r2SCAN meta-GGA run on rock-salt vanadium nitride, dilute Ga solute (remark: it replaces V) finished: solution enthalpy at the solid solubility limit = 1.54 eV, volume difference relative to the pure host = 1.7 Å³ per solute atom
r2SCAN meta-GGA run on fluorite-type nickel disilicide, dilute Mo solute (remark: it replaces Ni) finished: solution enthalpy at the solid solubility limit = 1.85 eV, volume difference relative to the pure host = 8.3 Å³ per solute atom
r2SCAN meta-GGA run on Hf5Te4 (space group I4/m), dilute Ga solute (remark: it replaces Te) finished: solution enthalpy at the solid solubility limit = 1.39 eV, volume difference relative to the pure host = -2.5 Å³ per solute atom
r2SCAN meta-GGA run on Zr2InN (space group P6_3/mmc), dilute Ga solute (remark: it replaces In) finished: solution enthalpy at the solid solubility limit = 0.46 eV, volume difference relative to the pure host = -4.6 Å³ per solute atom
r2SCAN meta-GGA run on MnFeGe (space group P-3m1), dilute V solute (remark: it replaces Mn) finished: solution enthalpy at the solid solubility limit = 0.10 eV, volume difference relative to the pure host = -0.7 Å³ per solute atom, magnetic moment of the solute atom = -2.0 μ_B
r2SCAN meta-GGA run on divanadium carbide (space group P-3m1), dilute O atom occupying a C lattice site (O_C) finished: solution enthalpy at the solid solubility limit = 0.33 eV, volume difference relative to the pure host = -0.7 Å³ per solute atom
r2SCAN meta-GGA run on Co2Ta9S6 (space group P-62m), dilute Hf solute (remark: it replaces Ta) finished: solution enthalpy at the solid solubility limit = 0.49 eV, volume difference relative to the pure host = 3.8 Å³ per solute atom
r2SCAN meta-GGA run on Sc2Ru5GaSi2 (space group P4/mbm), dilute Sb solute (remark: it replaces Ga) finished: solution enthalpy at the solid solubility limit = 0.06 eV, volume difference relative to the pure host = 6.4 Å³ per solute atom
r2SCAN meta-GGA run on Ti4CN3 (space group Pm-3m), dilute O atom occupying a N lattice site (O_N) finished: solution enthalpy at the solid solubility limit = 0.18 eV, volume difference relative to the pure host = 1.0 Å³ per solute atom
r2SCAN meta-GGA run on orthorhombic nickel germanide (space group Pnma), dilute Rh solute (remark: it replaces Ni) finished: solution enthalpy at the solid solubility limit = 0.00 eV, volume difference relative to the pure host = 3.8 Å³ per solute atom
r2SCAN meta-GGA run on Nb3Si2 (space group P4/mbm), dilute B atom occupying a Si lattice site (B_Si) finished: solution enthalpy at the solid solubility limit = 1.04 eV, volume difference relative to the pure host = -7.4 Å³ per solute atom
r2SCAN meta-GGA run on Cr2AlC MAX phase (space group P63/mmc), dilute Nb solute (remark: it replaces Cr) finished: solution enthalpy at the solid solubility limit = 0.97 eV, volume difference relative to the pure host = 6.9 Å³ per solute atom